Q: What heat of fusion has been measured for Br (Cmce, A14)?
A: 0.055 eV/atom.

Q: What heat of fusion has been measured for F (solid)?
A: 0.0026 eV/atom.